1. Zr20PbBiSb12N2 in P31m: DFT (r2SCAN) net moment 0.00 μB/formula unit
2. BaY<sub>2</sub>(TeO<sub>3</sub>)<sub>4</sub> in P-1, #2: r2SCANh net moment 0.00 μB/formula unit
3. CdNiC<sub>2</sub>O<sub>6</sub> in R-3, #148: DFT (PBEsol) (remark: another spin order may be lower) net moment 2.0 μB/formula unit
4. Sc<sub>2</sub>RuFeO<sub>6</sub> in R3, #146: DFT (PBEsol) (remark: another spin order may be lower) net moment 3.97 μB/formula unit
5. MgIr7 in Fm-3m: DFT (r2SCAN) net moment 0.00 μB/formula unit
6. Th5Sn3 in P63/mcm: r2SCAN+rVV10 net moment 0.00 μB/formula unit
7. TaMo<sub>5</sub>Te<sub>8</sub> in P3<sub>1</sub>, #144: DFT (r2SCAN) net moment 0.00 μB/formula unit
8. Rb<sub>2</sub>Mg(CO<sub>3</sub>)<sub>2</sub> in R-3m, #166: r2SCAN+rVV10 net moment 0.00 μB/formula unit
9. Fr2CuF5 in P4/mmm: mBEEF (remark: another spin order may be lower) net moment 1.84 μB/formula unit
10. TiFe<sub>5</sub>Co<sub>6</sub> in P2/m, #10: DFT (LDA) (remark: another spin order may be lower) net moment 21.06 μB/formula unit
11. BaPuO<sub>3</sub> (barium plutonate) in Pm-3m, #221: hybrid DFT (HSE06) (remark: other calculations of this phase find no net moment) net moment 4.0 μB/formula unit
12. BeSO<sub>4</sub> (anhydrous beryllium sulfate) in R32, #155: r2SCAN+rVV10 net moment 0.00 μB/formula unit
13. Sc<sub>4</sub>MgHfOs<sub>4</sub> in P4/mmm, #123: DFT (r2SCAN) net moment 0.00 μB/formula unit
14. MgPd2Sn in P63/mmc: DFT (r2SCAN) net moment 0.00 μB/formula unit
15. Co2Ta5O14 in P42/mnm: DFT (r2SCAN) (remark: the magnetic order is undecided) net moment 5.00 μB/formula unit
16. AuCu3-type LuPd<sub>3</sub>: DFT (PBE) net moment 0.00 μB/formula unit
17. WFeBi<sub>2</sub> in C2/m, #12: r2SCAN+rVV10 (remark: the magnetic order is undecided) net moment 2.7 μB/formula unit
18. TiMo<sub>2</sub>Si<sub>6</sub> in C222, #21: DFT (r2SCAN) net moment 0.00 μB/formula unit
19. MnCo<sub>2</sub>Pt<sub>5</sub> in Cmmm, #65: WC (remark: another spin order may be lower) net moment 8.20 μB/formula unit
20. MgNi2Sn in Fm-3m: DFT (r2SCAN) net moment 0.00 μB/formula unit
21. Ba4Pd5PtP6 in Immm: DFT (r2SCAN) net moment 0.00 μB/formula unit
22. Rb<sub>2</sub>CrCl<sub>4</sub> (dirubidium chromium tetrachloride) in I4/mmm, #139: TM net moment 4.00 μB/formula unit
23. Ba<sub>13</sub>Ca<sub>2</sub> in P-1, #2: DFT (r2SCAN) net moment 0.52 μB/formula unit
24. BaNiRuAs<sub>2</sub> in P4/nmm, #129: DFT (r2SCAN) net moment 0.00 μB/formula unit
25. BaMg<sub>30</sub>MnO<sub>32</sub> in P4/mmm, #123: r2SCAN+U net moment 5.00 μB/formula unit
26. Co<sub>4</sub>AuGa<sub>5</sub> in P4/mmm, #123: DFT (r2SCAN) net moment 0.00 μB/formula unit
27. IrFeCTe in Pmn21: revPBE net moment 0.00 μB/formula unit
28. K2Pb2S3 in C2/c: DFT (r2SCAN) net moment 0.00 μB/formula unit
29. Cs4AuInSn3 in P1: HSEsol net moment 0.00 μB/formula unit
30. RbNiAsO<sub>4</sub> in R-3, #148: hybrid DFT (HSE06) net moment 0.00 μB/formula unit
31. WO<sub>3</sub> (tungstia) in R3c, #161: DFT (r2SCAN) net moment 0.00 μB/formula unit
32. Co<sub>4</sub>HfGa<sub>3</sub> in Im-3m, #229: HSE12 (remark: another spin order may be lower) net moment 5.27 μB/formula unit